First-principles data

1. CaMg2Bi2 (P-3m1, #164), interstitial Bi, in the growth that favours it most: r²SCAN+rVV10 with HSE06 band edges (remark: further charges may be stable) formation energy with Fermi level at valence band top (charge +3) 2.03 eV, formation energy with Fermi level at valence band top (charge +2) 2.11 eV, formation energy with Fermi level at valence band top (charge +1) 2.33 eV, formation energy with Fermi level at valence band top (charge -1) 3.34 eV, formation energy with Fermi level at valence band top (charge -2) 4.80 eV, formation energy with Fermi level at valence band top (charge -3) 6.16 eV
2. Bi4O4I3Cl (Amm2): r²SCAN+rVV10 mean electron effective mass 0.36 m_e
3. Ba2Pt3Ga (Pmm2): r2SCAN permittivity at 633 nm (ε1) 3.2, permittivity at 633 nm (ε2) 12
4. CaMgP2O7 (P-1), F on O's site, site 2i at 0.37 0.1 0.66: HSE06 transition level above valence band (+1/-1) 4.70 eV, transition level below conduction band (+1/-1) 2.52 eV
5. Fd-3m ZrMo2(111) on top of P21/m TiS3(10-1): r²SCAN+rVV10 shortest distance across 2.28 Å, interface dipole -1.24 eV
6. LaPdPtSb2 (P4/nmm, #129): r2SCAN wavelength (dip in reflectance) 690 nm, reflectance (dip in reflectance) 46 %
7. PtAsP (P213, #198): r²SCAN+rVV10 electron mass in the lightest direction 0.20 mₑ, electron mass in the heaviest direction 0.20 mₑ, electrons' distance to the next band at their edge 0.00 eV, electrons' least distance to the next band, among the states near their edge 0.00 eV, distance from the electrons' edge to the other spin's 0.00 eV, hole mass in the lightest direction 0.23 mₑ
8. Pb2HgF6 (Immm, #71): r2SCAN elastic constant (C11) 92.4 GPa, elastic constant (C12) 61.5 GPa, elastic constant (C13) 61.6 GPa, elastic constant (C22) 126 GPa, elastic constant (C23) 66.7 GPa, elastic constant (C33) 117 GPa